Calculated properties

Task: estimate the DFT (r2SCAN) result for LiSi8 (Cm).
Answer: density 2.33 g/cm³, cohesive energy 4.26 eV/atom and states at Fermi level 0.269 per eV per atom

Q: What does rev-vdW-DF2 give for ZrSiSe (zirconium silicon selenide) (P4/nmm)?
A: The density is 5.93 g/cm³, the energy above competing phases is -117 meV/atom and the states at Fermi level is 0.11 per eV per atom.
Measurements on it find a density of 5.98 g/cm³ (tetragonal, X-ray density).

Task: estimate the r2SCAN+U result for Na5Mn4O10 (sodium manganese oxide) (P1).
Answer: density 4.12 g/cm³

Task: estimate the r2SCAN+U+rVV10 result for trirutile iron(III) tellurate.
Answer: density 5.76 g/cm³ and energy above competing phases -96 meV/atom

Q: What does DFT (r2SCAN) give for BaRhSi (barium rhodium silicide) (P213)?
A: The density is 6.09 g/cm³, the cohesive energy is 4.79 eV/atom and the states at Fermi level is 0.78 per eV per atom.

Task: estimate the r2SCAN+U result for Mn2CrCl6 (manganese chromium chloride) (P42/mnm).
Answer: density 2.99 g/cm³ and energy above competing phases 30 meV/atom

Q: What does r2SCAN+rVV10 give for Bi2MgTe4 (R-3m)?
A: The density is 6.86 g/cm³, the energy above competing phases is 12 meV/atom and the cohesive energy is 2.89 eV/atom.

Task: estimate the DFT (r2SCAN) result for Tl2MgZnF6 (thallium magnesium zinc fluoride) (P4/mmm).
Answer: density 7.38 g/cm³, energy above competing phases 1 meV/atom and cohesive energy 3.97 eV/atom